DFT (r2SCAN) gives Cu₄PdS₄ (space group #121) an energy above the ground-state hull of 110 meV per atom, a cohesive energy (E_coh) of 3.71 eV/atom, a density of states at the Fermi energy of 0.65 per eV per atom, a γ_bare of 13.86 mJ/(mol K²) and a crystal density of 5.35 g cm⁻³.

DFT (r2SCAN) predicts that Ti₂Nb₂Rh (space group #139) has an energy above the ground-state hull of 35 meV per atom, a cohesive energy (E_coh) of 5.90 eV/atom, a density of states at the Fermi energy of 0.89 per eV per atom, a γ_bare of 10.50 mJ/(mol K²) and a crystal density of 7.83 g cm⁻³.

DFT (r2SCAN) gives RbAu₃Ga₂ (space group #62) an energy above the ground-state hull of 0.0 meV per atom, a cohesive energy (E_coh) of 3.14 eV/atom, a density of states at the Fermi energy of 0.28 per eV per atom, a γ_bare of 3.90 mJ/(mol K²), a crystal density of 10.17 g cm⁻³ and a formation enthalpy with spin-orbit coupling of -0.366 eV/atom.

DFT (r2SCAN) predicts that ordered Hf₀.₂₅Ti₀.₇₅Si (space group #6) has an energy above the ground-state hull of 17 meV per atom, a cohesive energy (E_coh) of 5.68 eV/atom, a density of states at the Fermi energy of 0.24 per eV per atom, a γ_bare of 1.12 mJ/(mol K²), a crystal density of 5.88 g cm⁻³ and a formation enthalpy with spin-orbit coupling of -0.798 eV/atom.

DFT (r2SCAN) gives Ru₆Al₅Si (space group #65) an energy above the ground-state hull of 0.0 meV per atom, a cohesive energy (E_coh) of 5.78 eV/atom, a density of states at the Fermi energy of 0.69 per eV per atom, a γ_bare of 19.3 mJ/(mol K²) and a crystal density of 8.15 g cm⁻³.

DFT (r2SCAN) predicts that Ba6Sr23 (space group Fm-3m) has an energy above the ground-state hull of 65 meV per atom, a cohesive energy (E_coh) of 1.79 eV/atom, a density of states at the Fermi energy of 1.06 per eV per atom, a γ_bare of 72.5 mJ/(mol K²) and a crystal density of 2.61 g cm⁻³.

DFT (r2SCAN) predicts that La₆Pd₆P₁₇ (space group #217) has an energy above the ground-state hull of 3 meV per atom, a cohesive energy (E_coh) of 4.69 eV/atom, a density of states at the Fermi energy of 0.22 per eV per atom, a γ_bare of 15.1 mJ/(mol K²) and a crystal density of 5.77 g cm⁻³.

DFT (r2SCAN) gives MgHfPd₂Bi₂ (space group #122) an energy above the ground-state hull of 0.0 meV per atom, a cohesive energy (E_coh) of 4.03 eV/atom, a density of states at the Fermi energy of 0.02 per eV per atom, a γ_bare of 0.36 mJ/(mol K²), a crystal density of 10.26 g cm⁻³ and a formation enthalpy with spin-orbit coupling of -0.512 eV/atom.